DFT-r2SCAN predicts that a (101) slab of Al<sub>9</sub>Nb<sub>3</sub>Ti<sub>4</sub> (P4/mmm) (remark: on the Ti2NbAl5 side of (101), with the saddle 0.39 eV below the gas) has a dissociative adsorption barrier of gas-phase NH<sub>3</sub> (r2SCAN) of 0.00 eV.